Compound, Symmetry, Method, L* value, CIE 1976 a* coordinate, b* (CIELAB color), CIELAB chroma C*
NiRuP, F-43m, r2SCAN, 79, -2, 10, 10